crystal	space group	functional	result
Ge2 Pd1 Rb6 S8	P-1	rev-vdW-DF2	unit cell volume (17 atoms) 509.7 Å³
Pd1 Pt1 Si2	P2$_1$/m	PBEsol	unit cell volume 117.8 Å³; number of atoms in the cell 8; volume per atom 14.73 Å³
SrCu2Sn	R-3m	MACE-MPA-0 (machine-learned potential)	volume of the conventional unit cell (hexagonal axes) 284.4 Å³; number of formula units Z 3
S3 Sb2	P-1	r2SCAN+D3(BJ)	conventional cell volume 562.0 Å³; number of atoms in the cell 20
BaInSiF	P4/nmm	LDA	cell volume V 179.0 Å³; number of formula units Z 2; volume per atom 22.37 Å³
As1 Cu2	P4/nmm	PBEsol	conventional cell volume 82.34 Å³; number of atoms in the cell 6
As1 B2 Sb1	P-4m2	PET-OMat-S (machine-learned potential)	cell volume V 64.61 Å³; number of atoms in the cell 4
Ba11InSb3As6	Iba2	r2SCAN	unit cell volume 3102 Å³; number of atoms in the cell 84